DFT (r2SCAN) gives AlPb4Sb3O13 (space group R3m, no. 160) a ρ_calc of 8.38 g/cm^3, a formation energy ΔEcp relative to the most competing phases of -11 meV atom⁻¹ and a cohesion energy of 4.55 eV/atom. As measured, Pb2Al0.5Sb1.5O6.5 (alloy, cubic, Fd-3m) has a density of 8.45 g/cm³ (powder, calculated from X-ray cell).